{"formula": "LiCaP3O9", "sg": "P-1", "case": "neutral P monovacancy (V_P), 2i site at (0.28, 0.84, 0.45), P-rich conditions", "xc": "r2SCAN", "formation energy [eV]": 10.46}
{"formula": "MgWRh6", "sg": "P4/mmm", "case": "neutral C interstitial (C_i), pure-element reservoirs, 32-atom supercell", "xc": "OFR2", "remark": "doubtful: it includes the strain energy of another functional's geometry", "formation energy [eV]": -0.42}
{"formula": "SrIrIn4", "sg": "Pmma", "case": "neutral Ir monovacancy (V_Ir), at the Ir-rich extreme", "xc": "r2SCAN", "formation energy [eV]": 1.37}
{"formula": "Ga7As5Sb2", "sg": "Cm", "case": "neutral As-on-Ga antisite defect (As_Ga) (site 2 of 7), pure-element reservoirs, 42-atom supercell", "xc": "r2SCAN", "formation energy [eV]": 2.25}
{"formula": "ZrCoZn4", "sg": "Pmma", "case": "neutral Co monovacancy (V_Co), pure-element reservoirs, 24-atom supercell", "xc": "PBEsol", "formation energy [eV]": 0.18}
{"formula": "La2Pt3NiSi4", "sg": "P-4m2", "case": "neutral Pt-on-La antisite, 30-atom cell, from the pure elements", "xc": "BEEF-vdW", "remark": "doubtful: it includes the strain energy of another functional's geometry", "formation energy [eV]": 3.48}
{"formula": "In5Sn2Bi4", "sg": "P2/m", "case": "neutral In vacancy (site 2 of 3), 33-atom cell, from the pure elements", "xc": "HSE06", "remark": "doubtful: it includes the strain energy of another functional's geometry", "formation energy [eV]": 0.02}
{"formula": "ordered PbSn2Se2.5Te0.5", "sg": "P3m1", "case": "neutral Se monovacancy (V_Se) (site 4 of 5), pure-element reservoirs, 36-atom supercell", "xc": "r2SCAN", "remark": "doubtful: the cells may differ in a second way, such as a distortion that only some of them made, so their differences needn't come from the stated change", "formation energy [eV]": 2.34}
{"formula": "HfTi3Cu2", "sg": "P4mm", "case": "neutral Ti vacancy (12-fold site), 24-atom cell, from the pure elements", "xc": "r2SCAN+rVV10+SOC", "formation energy [eV]": 3.12}
{"formula": "CaSO4", "sg": "I4_1/a", "case": "neutral S monovacancy (V_S), pure-element reservoirs, 24-atom supercell", "xc": "r2SCAN", "formation energy [eV]": 9.72}
{"formula": "ordered Hf0.5Zr0.5Cr2", "sg": "F-43m", "case": "neutral Zr-on-Hf antisite defect (Zr_Hf), pure-element reservoirs, 24-atom supercell", "xc": "r2SCAN", "formation energy [eV]": 0.23}
{"formula": "W5Mo7", "sg": "P2/m", "case": "neutral C interstitial (C_i), W-rich limit, 24-atom supercell", "xc": "PBEsol", "formation energy [eV]": 1.61}